First-principles data

compound & space group & method & remark & result \\
\hline
Sn3ZnO4 & Amm2 & rVV10 & - & volume of the unit cell 295.1 Å³; number of formula units Z 2 \\
BaPbTi$_2$O$_6$ & No. 25 & MACE-MPA-0 (machine-learned potential) & doubtful: it relaxed to a cell whose proportions differ from the given one's by over 8% & volume of the unit cell 139.4 Å³; number of atoms in the cell 10 \\
LiCoPd$_2$ & No. 225 & DFT-r2SCAN & - & volume of the unit cell 213.1 Å³; number of formula units Z 4 \\
Pt & R-3m & EAM (force field) & - & volume of the unit cell (hexagonal axes, 9 atoms) 136.6 Å³ \\